* rhombohedral Ca2HgUS6 (R3, #146): DFT-HSE06 computed band gap 2.37 eV
* tetragonal NiAu (P4/nmm, #129), (001)-oriented surface, 13.9 Å thick film: DFT (LDA) computed band gap 0.00 eV
* orthorhombic Ba5ZnCd5 (Amm2, #38): DFT-HSE06 computed band gap 0.00 eV
* tetragonal Cd4SSeTe2 (I-42m, #121), fixed Hg4SSeTe2 cell: HSE12+SOC computed band gap 1.32 eV
* tetragonal Ag2ZnSiO4 (I-4, #82): DFT-HSE06 computed band gap 2.10 eV
* tetragonal CaLa15Y4 (P4/mmm, #123): DFT-r2SCAN computed band gap 0.00 eV
* monoclinic Na2CuF4 (P21/c, #14): DFT-HSE06 computed band gap 4.96 eV
* monoclinic SrRh3Sb2 (C2/m, #12): DFT-PBEsol computed band gap 0.00 eV